When MgHfNi2 in P4/mmm is calculated with DFT (r2SCAN), the resistivity × MFP, worst axis is 9.18 ×10⁻¹⁶ Ω m². We ran DFT (r2SCAN) on MgRuAl<sub>11</sub> in C2/m and found that its resistivity × MFP, worst axis is 16.5 ×10⁻¹⁶ Ω m². When Sc<sub>7</sub>Ge<sub>2</sub>Te<sub>2</sub> in Imm2 is calculated with DFT (r2SCAN), the resistivity × MFP, worst axis is 80.4 ×10⁻¹⁶ Ω m². When Ni<sub>2</sub>AuIn in P4/mmm is calculated with DFT (r2SCAN), the resistivity × MFP, worst axis is 25.3 ×10⁻¹⁶ Ω m². When Mg<sub>6</sub>Au<sub>2</sub>Al in Immm is calculated with DFT (r2SCAN), the resistivity × MFP, worst axis is 29.3 ×10⁻¹⁶ Ω m². When MnPd<sub>9</sub>Sn<sub>2</sub> in P4/mmm is calculated with DFT (r2SCAN), the resistivity × MFP, worst axis is 17.2 ×10⁻¹⁶ Ω m² and the spin polarization P of the electric current is 17 %. We ran DFT (r2SCAN) on La<sub>3</sub>Mg<sub>4</sub>Ga<sub>4</sub> in Immm and found that its resistivity × MFP, worst axis is 76.8 ×10⁻¹⁶ Ω m². We ran DFT (r2SCAN) on Pd<sub>2</sub>NbIn in P4/mmm and found that its resistivity × MFP, worst axis is 10.2 ×10⁻¹⁶ Ω m². When Mg<sub>3</sub>CoAl<sub>3</sub>Si<sub>2</sub> in P-62m is calculated with DFT (r2SCAN), the resistivity × MFP, worst axis is 41.4 ×10⁻¹⁶ Ω m². We ran DFT (r2SCAN) on Mg<sub>4</sub>RhGa in I4/mcm and found that its resistivity × MFP, worst axis is 15.9 ×10⁻¹⁶ Ω m². When La<sub>5</sub>Cu<sub>2</sub>Sb in I4/mcm is calculated with DFT (r2SCAN), the resistivity × MFP, worst axis is 27.2 ×10⁻¹⁶ Ω m² and the spin polarization P of the electric current is -11 %. We ran DFT (r2SCAN) on NdRu₄B₄ in I4₁/acd and found that its resistivity × MFP, worst axis is 32.5 ×10⁻¹⁶ Ω m². We ran DFT (r2SCAN) on Pd<sub>4</sub>Pt<sub>2</sub>B in Fddd and found that its resistivity × MFP, worst axis is 10.0 ×10⁻¹⁶ Ω m². We ran DFT (r2SCAN) on Ti<sub>4</sub>W<sub>2</sub>Si<sub>3</sub>C<sub>3</sub> in C2/c and found that its resistivity × MFP, worst axis is 27.2 ×10⁻¹⁶ Ω m². When TiMnPd4 in C2/m is calculated with DFT (r2SCAN), the resistivity × MFP, worst axis is 33.6 ×10⁻¹⁶ Ω m². We ran DFT (r2SCAN) on Pd<sub>4</sub>Pt<sub>3</sub>In in C2/m and found that its resistivity × MFP, worst axis is 13.1 ×10⁻¹⁶ Ω m². When Pd<sub>3</sub>Ag<sub>3</sub>Au<sub>2</sub> in Immm is calculated with DFT (r2SCAN), the resistivity × MFP, worst axis is 18.1 ×10⁻¹⁶ Ω m². We ran DFT (r2SCAN) on Zr<sub>3</sub>CoIr<sub>2</sub>Al<sub>3</sub> in P-62m and found that its resistivity × MFP, worst axis is 32.2 ×10⁻¹⁶ Ω m². When CaLaIrGe<sub>2</sub> in C2/m is calculated with DFT (r2SCAN), the resistivity × MFP, worst axis is 75.7 ×10⁻¹⁶ Ω m². We ran DFT (r2SCAN) on Y3Rh3InSn2 in Amm2 and found that its resistivity × MFP, worst axis is 21.8 ×10⁻¹⁶ Ω m². When Ta<sub>3</sub>VMo<sub>2</sub> in P4/mmm is calculated with DFT (r2SCAN), the resistivity × MFP, worst axis is 19.6 ×10⁻¹⁶ Ω m². We ran DFT (r2SCAN) on Pd6PtAg5 in Immm and found that its resistivity × MFP, worst axis is 15.9 ×10⁻¹⁶ Ω m². When Ca<sub>2</sub>Rh<sub>3</sub>Ga in R-3m is calculated with DFT (r2SCAN), the resistivity × MFP, worst axis is 17.4 ×10⁻¹⁶ Ω m². We ran DFT (r2SCAN) on La<sub>2</sub>Pd<sub>4</sub>AgGe<sub>3</sub> in P-4m2 and found that its resistivity × MFP, worst axis is 19.8 ×10⁻¹⁶ Ω m².